DFT results

When Ho2AlSi2 in Immm is calculated with r2SCAN, the shear modulus μ is 66.1 GPa, the E-modulus is 161 GPa, the Poisson ratio (ν) is 0.22, the density is 6.90 g/cm³, the hydrostatic bulk modulus is 95.7 GPa and the A_U is 0.25.
We ran r²SCAN+rVV10 on C2/c CaAl4O7(100) grown on C2/c CaGa4O7(100) and found that its work of separation per unit area is 2.53 J/m², its shortest film–substrate distance is 1.76 Å and its dipole-induced potential shift at the interface is -0.10 eV.